DFT results

monoclinic CuHg2InTe4 (Cm) (+1.2% biaxial strain in the (010) plane) was studied in DFT (r2SCAN), where its lowest zone-center optical phonon frequency (negative if imaginary) equals 20.49 cm^-1. Within DFT (r2SCAN), Mn3Ge (I4/mmm) (-0.5% biaxial strain in the (100) plane) (remark: not the ground state) is found to have a lowest zone-center optical phonon frequency (negative if imaginary) of 178.4 cm^-1. Within GFN1-xTB (tight binding), spinel CdGa2O4 is found to have a lowest zone-center optical phonon frequency (negative if imaginary) of 72.86 cm^-1. Within Stillinger-Weber (force field), monoclinic CdHg4SSeTe3 (Cm) is found to have a lowest zone-center optical phonon frequency (negative if imaginary) of 35.83 cm^-1.